DFT results

ordered Zr0.5Ti0.5Br3 in P-1, #2 by r2SCAN+U+rVV10 -> volume 30.6 Å³/atom
OsBr3Cl2 in P-1 by r2SCAN+rVV10 -> volume 27.1 Å³/atom
Ag5AuFr2S4 in C2/m, #12 by r²SCAN -> volume 32.1 Å³/atom
ordered Mg0.5Hg0.5S in I-42d, #122 by r2SCAN-L -> volume 24.3 Å³/atom